Within r2SCAN, the scandium hafnium arsenide Sc5Hf3As8 (space group R-3m) is found to have a total DOS at the Fermi energy calculated with SOC of 0.32 per eV per atom.

Within r2SCAN, La2Pt6AlB (space group I4mm) is found to have a total DOS at the Fermi energy calculated with SOC of 0.16 per eV per atom and an atomisation energy per atom including spin-orbit effects of 5.82 eV per atom.